First-principles data

| Compound | Symmetry | Functional | Heat of formation [eV/atom] |
|---|---|---|---|
| Na3TbHfO5 | P2/c | DFT-r2SCAN | -2.9 |
| Cd$_{3}$Cs$_{2}$Te$_{4}$ | Ibam | optB88-vdW | -0.8 |
| Na2SrBiF8 | Pmmm | DFT-r2SCAN | -3.0 |
| Sr2Cu2SiGe3 | Amm2 | DFT-PBEsol | -0.4 |
| VNb$_{3}$Sr$_{4}$O$_{12}$ | Im$\bar{3}$m | r²SCAN+U | -3.2 |
| IrFeMn$_{6}$ | P4/mmm | DFT-r2SCAN | -0.2 |
| Au$_{3}$BiO$_{6}$ | C2/m | DFT-r2SCAN | -0.5 |
| C15H8ClN2O3Re | C2/m | r²SCAN+rVV10 | -0.2 |
| GaIn$_{2}$Ca$_{8}$ | C2/m | DFT-r2SCAN | -0.4 |
| ZnCuZrSc | F$\bar{4}$3m | DFT-r2SCAN | -0.2 |
| SrCrTcO6 | P312 | DFT-r2SCAN | -2.2 |
| V$_{3}$BiPb$_{3}$O$_{12}$ | Cc | HSE06, corrected for spin-orbit coupling | -1.9 |